Simulation summary

We ran HSE06 hybrid DFT on LiCuO (No. 139) and found that its unit cell volume (Z = 8) is 274.1 Å³.

We ran PET-OMat-S (machine-learned potential) on Mo₃W₅Cr (No. 44) and found that its volume of the conventional unit cell (Z = 2) is 280.2 Å³.

When willemite-II Si3N4 (I-43d) is calculated with DFT-LDA, the conventional cell volume is 263.5 Å³ and the number of atoms in the cell is 28.

We ran r2SCAN+rVV10 on FeB-type HfSi (Pnma) and found that its cell volume V (8 atoms) is 134.5 Å³.

When Pt₃CoGe₂Si₂ (No. 6) is calculated with DFT (PBE), the unit cell volume is 121.1 Å³, the number of atoms in the cell is 8 and the volume per atom is 15.14 Å³.

When VNbCN (R3m) is calculated with r2SCAN meta-GGA, the unit cell volume (hexagonal axes, 12 atoms) is 120.0 Å³ and the volume per atom is 10.00 Å³.

When SbBr4Cl (P-1) is calculated with r2SCAN+D4, the unit-cell volume is 384.4 Å³ and the number of formula units Z is 2.

We ran CHGNet 0.3.0 (machine-learned potential) on Cs₂LiInCl₆ (No. 225) and found that its conventional cell volume (Z = 4) is 1142 Å³.

When ScSiTe₃ (No. 162) is calculated with SCAN+rVV10, the cell volume (Z = 2) is 305.7 Å³ and the volume per atom is 30.57 Å³.

When Cs₂KCeBr₆ (No. 225) is calculated with r2SCAN+U, the volume of the conventional unit cell (Z = 4) is 1730 Å³.

We ran HSE06 hybrid DFT on La2FeIr4Ga3 (P-4m2) (remark: not the ground state) and found that its unit cell volume (Z = 1) is 187.9 Å³.

When In₂GaN₃ (No. 156) is calculated with DFT (PBEsol), the unit cell volume is 169.3 Å³, the number of formula units Z is 2 and the volume per atom is 14.11 Å³.

We ran HSE06 hybrid DFT on BaZn2N2 (P-3m1) and found that its conventional cell volume (Z = 1) is 73.40 Å³.

When Sn₂SbTe (No. 166) is calculated with r2SCAN+rVV10, the unit cell volume (hexagonal axes, 24 atoms) is 743.3 Å³.

When Sr₂PdO₃ (No. 71) is calculated with PET-OMat-S (machine-learned potential), the cell volume V (Z = 2) is 186.2 Å³.

We ran PET-MAD-S 1.6 (machine-learned potential) on LaPbAlNbO₆ (No. 216) and found that its unit cell volume (Z = 4) is 481.7 Å³ and its volume per atom is 12.04 Å³.

We ran DFT (PBEsol) on Co₂Ir₂NiAg (No. 38) and found that its volume of the unit cell (12 atoms) is 152.1 Å³.

When orthorhombic NiGe is calculated with PET-OMat-S (machine-learned potential), the volume of the unit cell (8 atoms) is 109.1 Å³.

We ran r2SCAN meta-GGA on InB2PAs2 (P3m1) and found that its cell volume is 104.1 Å³, its number of atoms in the cell is 6 and its volume per atom is 17.35 Å³.

We ran HSE06 hybrid DFT on Mo₈O₂₁ (No. 5) and found that its unit cell volume is 865.9 Å³, its number of formula units Z is 2 and its volume per atom is 14.93 Å³.

When Sr₂ScTeO₆ (No. 148) is calculated with r2SCAN meta-GGA, the volume of the unit cell (hexagonal axes) is 406.2 Å³ and the number of atoms in the cell is 30.

When TiCoCuAl (No. 99) is calculated with DFT (PBEsol), the cell volume (Z = 1) is 50.63 Å³.

We ran rigid-ion Morse (force field) on Ba₂TiZrO₆ (No. 123) and found that its volume of the unit cell is 138.5 Å³ and its number of formula units Z is 1.

We ran DFT (PBE) on G-phase Zr₆Co₇Al₁₆ and found that its unit cell volume (116 atoms) is 1747 Å³.

When SrCu₂GeS₄ (No. 154) is calculated with HSE06 hybrid DFT, the conventional cell volume is 504.0 Å³ and the number of formula units Z is 3.

We ran DFT (PBEsol) on Ti₂HfCN₂ (No. 15) and found that its unit-cell volume is 247.0 Å³ and its number of formula units Z is 4.

When MgZr₂ScRu₂ (No. 99) is calculated with DFT (PBEsol), the unit cell volume is 111.2 Å³ and the number of formula units Z is 1.

We ran r2SCAN meta-GGA on Ni2CuSn (Fm-3m) and found that its conventional cell volume (16 atoms) is 207.1 Å³ and its volume per atom is 12.94 Å³.

When NiSn₄ (No. 68) is calculated with DFT (PBE), the conventional cell volume (20 atoms) is 473.0 Å³ and the volume per atom is 23.65 Å³.

We ran DFT (PBEsol) on HfZrSe₄ (No. 166) and found that its volume of the unit cell (hexagonal axes) is 379.2 Å³ and its number of formula units Z is 3.

We ran r2SCAN meta-GGA on LiCa₂CuSeS₂ (No. 160) and found that its unit cell volume (hexagonal axes, 21 atoms) is 421.3 Å³.

When Bi₂SeI (No. 166) is calculated with r2SCAN+rVV10, the volume of the conventional unit cell (hexagonal axes, 24 atoms) is 849.6 Å³.